First-principles data

Cd4Zn3Se7 (R3m, No. 160) | PBEsol | unit-cell volume (hexagonal axes, 42 atoms) 1074 Å³
LiCd2AlO4 (I-42m, No. 121) | PBEsol | unit-cell volume 208.2 Å³ | number of atoms in the cell 16
Al7BSb4As4 (Pm, No. 6) | r2SCAN | unit-cell volume 399.3 Å³ | number of formula units Z 1
RuIrO4 (Cmmm, No. 65) | MACE-MPA-0 (machine-learned potential) | unit-cell volume 132.2 Å³ | number of atoms in the cell 12